Calculated properties

formula	symmetry	case	theory	edge ratio ν_high/ν_low of the lowest-lying vibrational band gap predicted by an ML potential (1 for a gapless spectrum)	EZP (ML potential) [meV atom⁻¹]	harmonic lattice entropy at 298 K from ML force field phonons [J/(mol K)]	lattice specific heat Cv at 298 K (harmonic phonons, ML potential) [J/(mol K)]	average vibrational frequency of H from a machine-learning potential [cm^-1]	rms displacement of H along one axis at 298 K from a machine-learned potential [Å]
Hf2CuH3	P4/nmm	element: H	PET-MAD, harmonic (on a structure that the potential relaxed and DFT didn't)	4.48	116.3	119.4	82.2	1117	0.143